1. Tl2BiW3O12 (space group R-3m): r2SCAN E_hull 92 meV/atom, cohesive energy 5.45 eV atom⁻¹, electronic density of states at the Fermi level N(E_F) 0.16 per eV per atom, unenhanced Sommerfeld coefficient γ 6.7 mJ/(mol K²), theoretical density 7.79 g cm⁻³, ΔH_f (incl. SOC) -1.807 eV atom⁻¹
2. C6H6Li2O6 (space group C2/m): r2SCAN+rVV10 C_V at 50 K 34 J/(mol K), C_V at 100 K 88 J/(mol K), C_V at 200 K 176 J/(mol K), C_V at 298 K 240 J/(mol K), C_V at 600 K 350 J/(mol K), C_V at 1000 K 412 J/(mol K)
3. Fe6Al2C (space group P4/mmm): r2SCAN E_hull 87 meV/atom, cohesive energy 4.83 eV atom⁻¹, electronic density of states at the Fermi level N(E_F) 0.42 per eV per atom, unenhanced Sommerfeld coefficient γ 8.91 mJ/(mol K²), theoretical density 6.41 g cm⁻³
4. Ba2MgPd2 (space group R-3m): r2SCAN+rVV10 E_hull 49 meV/atom, cohesive energy 3.51 eV atom⁻¹, electronic density of states at the Fermi level N(E_F) 0.47 per eV per atom, unenhanced Sommerfeld coefficient γ 5.50 mJ/(mol K²), theoretical density 4.86 g cm⁻³
5. Ti2SbTe2 (space group R-3m): PBEsol+DMFT Sommerfeld coefficient 9.570 mJ/(mol K²)
6. Ca2AgSi (space group Fm-3m): PET-OMAD-S (machine-learned potential) frequency of the lowest Γ-point optical mode (negative values denote imaginary frequencies) 79.43 cm-1, orientation-averaged linear thermal expansion coefficient α_L(300 K) 20.01 ×10⁻⁶ K⁻¹, Grüneisen parameter at 300 K 1.632, isobaric heat capacity C_p at T = 300 K 98.00 J/(mol K), entropy S at T = 298.15 K 155.60 J/(mol K)
7. ScRhIn (space group P-62m): r2SCAN E_hull 68 meV/atom, cohesive energy 4.72 eV atom⁻¹, electronic density of states at the Fermi level N(E_F) 0.63 per eV per atom, unenhanced Sommerfeld coefficient γ 4.47 mJ/(mol K²), theoretical density 7.82 g cm⁻³
8. magnesium cyanamide (MgCN2) (space group C2/m): PBEsol (remark: doubtful: it relaxed to a cell whose proportions differ from the given one's by over 8%) orientation-averaged linear thermal expansion coefficient α_L(300 K) 10.89 ×10⁻⁶ K⁻¹, Grüneisen parameter at 300 K 1.219, isobaric heat capacity C_p at T = 300 K 65.80 J/(mol K), entropy S at T = 298.15 K 57.00 J/(mol K)
9. amorphous ZTO (Sn:Zn = 70:30): r2SCAN+rVV10 (remark: a learned potential made the glass) vibrational entropy at 300 K 2.47 k_B per atom, ZPVE 66.3 meV/atom
10. Au7In3 in which tin replaces 4 of 18 indium atoms: r2SCAN relative volume of formation -3.56 %, enthalpy of formation from the elements -0.1407 eV/atom, E_hull (compound itself excluded from the hull) 0.0175 eV/atom
11. Ba3BiO (space group Pm-3m): a learned potential, harmonic, on a structure that the potential relaxed and DFT didn't first phononic band gap edge ratio from a machine-learned interatomic potential (upper/lower, 1 when there is no gap) 1.34, E_ZP (ML potential) 19.9 meV/atom, MLIP vibrational entropy S_vib at 298 K 236.0 J/(mol K)
12. LaCeMg2Hg4 (space group R-3m): r2SCAN E_hull 0.0 meV/atom, cohesive energy 2.17 eV atom⁻¹, electronic density of states at the Fermi level N(E_F) 0.48 per eV per atom, unenhanced Sommerfeld coefficient γ 9.04 mJ/(mol K²), theoretical density 9.42 g cm⁻³, ΔH_f (incl. SOC) -0.576 eV atom⁻¹
13. SiSeS (space group Ima2): r2SCAN+rVV10 lattice vibrational entropy at 50 K 15.0 J/(mol K), lattice vibrational entropy at 100 K 34.5 J/(mol K), lattice vibrational entropy at 200 K 66.0 J/(mol K), lattice vibrational entropy at 298 K 89.4 J/(mol K), lattice vibrational entropy at 600 K 137.1 J/(mol K), lattice vibrational entropy at 1000 K 174.3 J/(mol K)
14. Sr2GeSe4 (space group Ama2): r2SCAN+rVV10 lattice vibrational entropy at 50 K 46.2 J/(mol K), lattice vibrational entropy at 100 K 116.9 J/(mol K), lattice vibrational entropy at 200 K 217.0 J/(mol K), lattice vibrational entropy at 298 K 282.1 J/(mol K), lattice vibrational entropy at 600 K 401.8 J/(mol K), lattice vibrational entropy at 1000 K 490.0 J/(mol K)
15. copper(II) tetrachlorogallate (CuGa2Cl8) (space group P21/c): r2SCAN+rVV10 C_V at 50 K 102 J/(mol K), C_V at 100 K 170 J/(mol K), C_V at 200 K 231 J/(mol K), C_V at 298 K 252 J/(mol K), C_V at 600 K 268 J/(mol K), C_V at 1000 K 272 J/(mol K)
16. wurtzite-stannite Cu2HgSiSe4: r2SCAN C_V at 50 K 76.0 J/(mol K), C_V at 100 K 133.6 J/(mol K), C_V at 200 K 174.4 J/(mol K), C_V at 298 K 187.2 J/(mol K), C_V at 600 K 196.0 J/(mol K), C_V at 1000 K 198.4 J/(mol K)